Calculated properties

struvite-type NH4NiPO4·6H2O by r2SCAN+U+rVV10 -> mean Bader charge (N) -1.20 e, mean Bader charge (H) 0.61 e, mean Bader charge (Ni) 1.43 e, mean Bader charge (P) 3.86 e, mean Bader charge (O) -1.39 e
SnIr2Mn [Fm-3m, no. 225] by MS-PBEl -> formation energy -0.22 eV per atom
VMo3Ga2C2 [P3m1] by optB88-vdW -> density of states within about 0.4 eV of the Fermi level 0.629 states/eV per atom
ordered Ga0.5Al0.5P0.75Sb0.25 [C2, no. 5], at 6 GPa by LDA -> lowest optical phonon at the zone centre (negative if imaginary) 81.26 cm⁻¹
Ti2HfTe6, 2D sheet by HLE17 (remark: doubtful: the moment doesn't fit the electron count, so bands are partly filled on this k-mesh) -> largest spin moment on one atom 0.217 μB
C10H12CoNO7P [P-1, no. 2] by r2SCAN+rVV10 -> elastic constant (C24) -11.6 GPa, elastic constant (C25) 4.9 GPa, elastic constant (C26) 0.3 GPa, elastic constant (C34) -18.7 GPa, elastic constant (C35) 7.2 GPa, elastic constant (C36) -1.0 GPa
CuY6Te5 [C2/m, no. 12] by r2SCAN+rVV10 -> shear modulus 36.3 GPa, Young's modulus 90.4 GPa, Poisson ratio 0.24, density 6.01 g/cm³, hydrostatic bulk modulus 58.9 GPa, universal anisotropy index 0.81
ZnCuSr2O2Se2 [P3m1, no. 156] by HSE06 -> theoretical band gap 0.19 eV
H8CdCuO4Cl4 [P-1, no. 2], Br dopant on a Cl site (2-fold site), 1 in 12 by LDA (remark: doubtful: the run may have ended in a false, metastable or unconverged electronic or spin state) -> theoretical widest gap near the Fermi level 2.488 eV, theoretical gap between filled and empty levels 0.000 eV
ordered Sc0.125Al0.875N [Cm, no. 8], at 600 K by r²SCAN -> lattice thermal conductivity 42 W/(m K), isotopically pure lattice thermal conductivity 42 W/(m K), lattice thermal conductivity in 100 nm grains 23 W/(m K), lattice thermal diffusivity 13 mm²/s, isochoric heat capacity 3.33 MJ/(m³ K), heat capacity weighted anharmonic linewidth percent of frequency 0.63
SrC6 [Pm-3m, no. 221] by WC -> volume 9.2 Å³ per atom
WNiSrRaO6 [F-43m, no. 216], S dopant on an O site, 1 in 24 by PBEsol (remark: not the ground state) -> net spin moment of the cell 8 μB, largest spin moment on one atom 1.597 μB